Simulation summary

crystal & symmetry & theory & plasma frequency ω_p [eV] & rms electron speed at E_F [×10⁶ m/s] & logarithmic average phonon frequency ω_log [meV] & ħω̄_2 [meV] & electron-phonon coupling constant λ times mean square phonon energy [meV²] & phonon energy at 50% of the integrated e-ph coupling strength λ [meV] \\
\hline
tetragonal YPt2B2C & I4/mmm, #139 & r²SCAN & 5.3 & 0.59 & 19 & 36 & 1700 & 15 \\